Computed values

| Formula | Symmetry | Functional | Total spin moment per formula unit [μB] |
|---|---|---|---|
| Tl₂In₃Re₅O₂₀ | C2/c | r²SCAN | 0.00 |
| Ti4NbCo5 | P4/mmm | AM05 | 3.38 |
| Ca5Pd2Ga | I4/mcm | r²SCAN | 0.00 |
| lithium aluminum telluride | P4₁2₁2 | r2SCAN+rVV10 | 0.00 |
| MgBCH | Pmn2₁ | r²SCAN | 0.00 |
| Mg3Ga6As8 | P3m1 | r²SCAN | 0.00 |
| ZnIn₁₆Al₁₄SiP₃₂ | P1 | r2SCAN+rVV10 | 0.00 |
| LiLaRh₄B₄ | F222 | r²SCAN | 0.00 |